DFT results

SrTiO3–La0.5Bi0.5InO3 heterointerface, coherently strained to (001)-oriented LaAl0.5Y0.5O3 by a dielectric-dependent hybrid + spin-orbit coupling => valence band step from the second layer to the first layer -0.382 eV, computed band gap of the first layer 3.333 eV, computed band gap of the second layer 4.018 eV